tetragonal Fe1 K2 O7 P2 in P-42_1m, tetragonal by r²SCAN+U → mean spins with what they induce (Fe) 4 μB
KPtF6 in R-3 by r2SCAN → mean spins with what they induce (Pt) 0.99 μB
triclinic Co1 O14 S2 Tb2 Te2 in P-1, triclinic by r²SCAN+U → mean spins with what they induce (Co) 3 μB
rhombohedral C2 Ni1 O6 Sr1 in R-3, rhombohedral by r²SCAN+U → mean spins with what they induce (Ni) 2 μB
monoclinic Pd2 Pt6 Rh1 in C2/m, monoclinic by r2SCAN → mean spins with what they induce (Rh) 1.24 μB, mean spins with what they induce (Pd) 0.44 μB
orthorhombic Ca1 O10 P2 W2 in Fddd, orthorhombic by r²SCAN+U → mean spins with what they induce (W) 2 μB
La2FeIrSi4 in Amm2 by r2SCAN (remark: The state that began with all its spins parallel has lost its moments, and lies 47 meV per spin above this order in r2SCAN, which is far less than parallel spins do in the model. So its spins don't follow the model, and none of these values can be relied on) → mean spins with what they induce (Fe) 1.15 μB
cubic F12 K3 Mn4 in Im-3m, cubic by r2SCAN → mean spins with what they induce (Mn) 4.74 μB
orthorhombic F5 O2 Ru1 in Immm, orthorhombic by r2SCAN → mean spins with what they induce (Ru) 1.26 μB
hexagonal Al3 Co2 Ni1 Zr3 in P-62m, hexagonal by r2SCAN → mean spins with what they induce (Co) 0.57 μB
orthorhombic Fe1 In1 Mg1 O4 in Imma, orthorhombic by r²SCAN+U → mean spins with what they induce (Fe) 5 μB
orthorhombic Co1 Ge1 Mg1 O4 in Imma, orthorhombic by r²SCAN+U → mean spins with what they induce (Co) 3 μB
cubic Fe2 O7 Pt2 in Fd-3m, cubic by r2SCAN → mean spins with what they induce (Fe) 4.88 μB
monoclinic Ag1 Mo1 O8 S2 in C2/m, monoclinic by r²SCAN+U → mean spins with what they induce (Mo) 3 μB
monoclinic Co1 Li2 Mn1 O8 P2 in P2_1/m, monoclinic by r²SCAN+U → mean spins with what they induce (Co) 3 μB, mean spins with what they induce (Mn) 5 μB
MnHfSnO6 in P42nm by r²SCAN+U → mean spins with what they induce (Mn) 3 μB